Calculated properties

1. α-Sr2VO4 in No. 139, substitutional Sc impurity at the vanadium site (Sc_V), site fraction 1/5: PBEsol+DMFT largest paramagnetic-state d-shell local moment at long times 0.575 μB, largest instantaneous d-shell moment m_inst 1.518 μB
2. CaPdBi2O6 in R3: PBEsol+DMFT largest paramagnetic-state d-shell local moment at long times 0.021 μB, largest instantaneous d-shell moment m_inst 1.101 μB
3. tantalum tungsten vanadium sulfide (Ta2WVS8) in No. 25: PBEsol+DMFT largest paramagnetic-state d-shell local moment at long times 1.007 μB, largest instantaneous d-shell moment m_inst 2.001 μB
4. MnPd8 intermetallic in No. 139, (110)-plane biaxial strain: -1.5%: PBEsol+DMFT largest paramagnetic-state d-shell local moment at long times 4.169 μB, largest instantaneous d-shell moment m_inst 4.240 μB
5. molybdenum tungsten iron arsenide (MoWFe2As4) in No. 6: PBEsol+DMFT largest paramagnetic-state d-shell local moment at long times 1.580 μB, largest instantaneous d-shell moment m_inst 2.205 μB, quasiparticle mass enhancement factor m*/m_b 2.773
6. Hf1 S5 Se1 Ti2 in No. 156, with the lattice vectors of HfZr2S5Se: PBEsol+DMFT largest paramagnetic-state d-shell local moment at long times 0.000 μB, largest instantaneous d-shell moment m_inst 1.427 μB
7. lanthanum manganese rhodium germanide (LaMnRhGe2) in No. 119, substitutional Pt impurity at the Rh site (Pt_Rh), site fraction 1/6: PBEsol+DMFT largest paramagnetic-state d-shell local moment at long times 2.974 μB, largest instantaneous d-shell moment m_inst 3.267 μB
8. ε-iron monosilicide: PBEsol+DMFT largest paramagnetic-state d-shell local moment at long times 0.269 μB, largest instantaneous d-shell moment m_inst 1.609 μB
9. Hf6CoIn2 intermetallic in No. 189: PBEsol+DMFT largest paramagnetic-state d-shell local moment at long times 0.075 μB, largest instantaneous d-shell moment m_inst 1.436 μB, quasiparticle mass enhancement factor m*/m_b 1.025
10. Ge1 Ru3 Si2 in No. 123: PBEsol+DMFT largest paramagnetic-state d-shell local moment at long times 0.050 μB, largest instantaneous d-shell moment m_inst 1.419 μB, quasiparticle mass enhancement factor m*/m_b 1.068
11. Ge (germanium), substitutional vanadium impurity, site fraction 1/54: PBEsol+DMFT largest paramagnetic-state d-shell local moment at long times 2.915 μB, largest instantaneous d-shell moment m_inst 3.235 μB
12. zirconium cobalt nitride (Zr8Co2N) in No. 12, uniaxially strained by -2.4% along [010]: PBEsol+DMFT largest paramagnetic-state d-shell local moment at long times 0.116 μB, largest instantaneous d-shell moment m_inst 1.439 μB, quasiparticle mass enhancement factor m*/m_b 1.058
13. CrS in P63/mmc: PBEsol+DMFT (remark: not the ground state) largest paramagnetic-state d-shell local moment at long times 3.864 μB, largest instantaneous d-shell moment m_inst 4.011 μB
14. Ba2CoIn intermetallic in No. 160: PBEsol+DMFT largest paramagnetic-state d-shell local moment at long times 0.623 μB, largest instantaneous d-shell moment m_inst 1.505 μB, quasiparticle mass enhancement factor m*/m_b 1.473
15. tantalum vanadium carbide (Ta4V3C7) in No. 166, substitutional P impurity at the C site (P_C) (site 4 of 4), 14.3% P-doped: PBEsol+DMFT largest paramagnetic-state d-shell local moment at long times 0.287 μB, largest instantaneous d-shell moment m_inst 1.810 μB
16. Mn4Ni5 in I4/mmm: PBEsol+DMFT (remark: not the ground state) largest paramagnetic-state d-shell local moment at long times 3.233 μB, largest instantaneous d-shell moment m_inst 3.464 μB
17. N1 Ni1 Si1 Sr1 in No. 129: PBEsol+DMFT largest paramagnetic-state d-shell local moment at long times 0.000 μB, largest instantaneous d-shell moment m_inst 0.707 μB, quasiparticle mass enhancement factor m*/m_b 1.014
18. N1 P1 V2 in No. 194: PBEsol+DMFT largest paramagnetic-state d-shell local moment at long times 0.261 μB, largest instantaneous d-shell moment m_inst 1.823 μB, quasiparticle mass enhancement factor m*/m_b 1.343
19. beta-nickel monoaluminide: PBEsol+DMFT largest paramagnetic-state d-shell local moment at long times 0.057 μB, largest instantaneous d-shell moment m_inst 0.930 μB, quasiparticle mass enhancement factor m*/m_b 1.160
20. MnNb2O6 (manganese(II) niobate) in No. 12: PBEsol+DMFT largest paramagnetic-state d-shell local moment at long times 4.848 μB, largest instantaneous d-shell moment m_inst 4.863 μB
21. Cr1 P2 Se6 in No. 146: PBEsol+DMFT largest paramagnetic-state d-shell local moment at long times 2.933 μB, largest instantaneous d-shell moment m_inst 3.243 μB
22. strontium manganese chloride (SrMn2Cl6) in No. 162: PBEsol+DMFT largest paramagnetic-state d-shell local moment at long times 4.873 μB, largest instantaneous d-shell moment m_inst 4.886 μB
23. V2In intermetallic in No. 139: PBEsol+DMFT largest paramagnetic-state d-shell local moment at long times 0.268 μB, largest instantaneous d-shell moment m_inst 1.941 μB, quasiparticle mass enhancement factor m*/m_b 1.381
24. MnCo3 in P63/mmc, -2% biaxial strain in the (0001) plane: PBEsol+DMFT largest paramagnetic-state d-shell local moment at long times 1.026 μB, largest instantaneous d-shell moment m_inst 2.273 μB, quasiparticle mass enhancement factor m*/m_b 1.808
25. AuNiO2 in C2/c: PBEsol+DMFT largest paramagnetic-state d-shell local moment at long times 1.568 μB, largest instantaneous d-shell moment m_inst 1.733 μB
26. CaRh2AlSi in I4mm, at 5 GPa: PBEsol+DMFT largest paramagnetic-state d-shell local moment at long times 0.022 μB, largest instantaneous d-shell moment m_inst 1.106 μB, quasiparticle mass enhancement factor m*/m_b 1.031
27. lithium rhodium telluride (LiRhTe2) in No. 166: PBEsol+DMFT largest paramagnetic-state d-shell local moment at long times 0.039 μB, largest instantaneous d-shell moment m_inst 1.126 μB
28. Pd6Ni intermetallic in No. 12: PBEsol+DMFT largest paramagnetic-state d-shell local moment at long times 0.810 μB, largest instantaneous d-shell moment m_inst 1.056 μB
29. C1 La1 Ni2 Sb1 in No. 63: PBEsol+DMFT largest paramagnetic-state d-shell local moment at long times 0.048 μB, largest instantaneous d-shell moment m_inst 1.037 μB, quasiparticle mass enhancement factor m*/m_b 1.178
30. Au3Ni4 intermetallic in No. 12: PBEsol+DMFT largest paramagnetic-state d-shell local moment at long times 0.437 μB, largest instantaneous d-shell moment m_inst 1.026 μB, quasiparticle mass enhancement factor m*/m_b 2.911
31. CoNi5 intermetallic in No. 189, ε_biax = +2% in the (0001) plane, all other strains zero: PBEsol+DMFT largest paramagnetic-state d-shell local moment at long times 1.340 μB, largest instantaneous d-shell moment m_inst 1.785 μB, quasiparticle mass enhancement factor m*/m_b 2.604
32. Cl5 Mo1 O1 Rb2 in No. 107, with the lattice vectors of Cs2MoOCl5: PBEsol+DMFT largest paramagnetic-state d-shell local moment at long times 0.927 μB, largest instantaneous d-shell moment m_inst 1.730 μB